First-principles data

## CdHg$_4$S$_5$ [R3m]
SevenNet-l3i5 (machine-learned potential) results
unit-cell volume (hexagonal axes): 808.2 Å³
number of formula units Z: 3

## YMnFe [Imma]
r²SCAN results
volume of the unit cell: 220.3 Å³
number of atoms in the cell: 12

## U$_4$Sb$_4$BiAs$_3$ [I$\bar{4}$2m]
PET-OMat-S (machine-learned potential) results
conventional cell volume (24 atoms): 607.5 Å³

## Al$_2$CS [R3m]
PET-MAD-S 1.6+D3(BJ) (machine-learned potential) results
volume of the conventional unit cell (hexagonal axes): 181.5 Å³
number of atoms in the cell: 12

## TiMnRuSb [F$\bar{4}$3m]
r²SCAN results
conventional cell volume (Z = 4): 231.8 Å³

## Zn$_3$Cu [P6$_3$/mmc]
HSE results
unit cell volume: 110.0 Å³
number of formula units Z: 2

## Cd$_4$SeTe$_3$ [P4/mmm]
MACE-MPA-0 (machine-learned potential) results
unit cell volume: 222.2 Å³
number of atoms in the cell: 8

## Ba2ZrGeO6 [Fm-3m]
HSE results
volume of the unit cell (40 atoms): 524.4 Å³
volume per atom: 13.11 Å³

## In2SeS [C2/m]
rev-vdW-DF2 results
unit cell volume (16 atoms): 453.6 Å³

## silicon carbide [P6$_3$/mmc]
PET-OMAD-S (machine-learned potential) results
cell volume V: 86.96 Å³
number of atoms in the cell: 8
volume per atom: 10.87 Å³

## gamma-bismuth tungstate
PBE+D3 results
cell volume: 499.7 Å³
number of atoms in the cell: 36

## AuAlSe$_2$ [I$\bar{4}$2d]
LDA results
unit cell volume (16 atoms): 371.2 Å³

## Li$_5$AgHg$_3$Sb$_4$ [P$\bar{4}$m2]
r²SCAN+rVV10 results
unit cell volume (13 atoms): 287.2 Å³
volume per atom: 22.09 Å³

## CdSiBi$_2$ [I$\bar{4}$2d]
AM05 results
cell volume V (Z = 4): 541.3 Å³

## Li$_2$PaMoO$_6$ [P$\bar{1}$]
r²SCAN results
volume of the unit cell: 116.7 Å³
number of atoms in the cell: 10

## Mn$_2$FeNi [Pmm2]
HSE results
volume of the unit cell (Z = 1): 40.07 Å³